Calculated properties

Compound  Symmetry  Method  Remark  Result
YCe₃Li₄Se₈  R3̄m, rhombohedral  DFT (r2SCAN)  -  distance to the convex hull 7 meV/atom; cohesive energy (E_coh) 4.59 eV per atom; crystal density 4.87 g/cc
CsPbI2Br  I4/mcm  r²SCAN+rVV10  -  distance to the convex hull 48 meV/atom; cohesive energy (E_coh) 2.90 eV per atom; crystal density 4.87 g/cc; formation energy per atom including spin-orbit coupling -1.190 eV per atom
C2H5AgN2O5  P21  r²SCAN+rVV10  -  distance to the convex hull 376 meV/atom; cohesive energy (E_coh) 4.15 eV per atom; crystal density 2.99 g/cc
Nb₂Mn₂O₇  C2/m, monoclinic  r²SCAN+U  -  distance to the convex hull 46 meV/atom; crystal density 4.32 g/cc
Li2FeP2O7  C2/c  r²SCAN+U  -  distance to the convex hull 21 meV/atom; crystal density 2.65 g/cc
C₇H₈OS₂  Pca2₁, orthorhombic  r²SCAN+rVV10  -  distance to the convex hull 221 meV/atom; cohesive energy (E_coh) 4.60 eV per atom; crystal density 1.61 g/cc
AlAgCa₆  I4/mmm, tetragonal  DFT (r2SCAN)  -  distance to the convex hull 55 meV/atom; cohesive energy (E_coh) 2.49 eV per atom; crystal density 2.28 g/cc
CsHoMnCl6  P312  r²SCAN+U+rVV10  4f levels left out  distance to the convex hull 41 meV/atom; crystal density 3.15 g/cc; total mag. moment w/o 4f contribution 5 μB per formula unit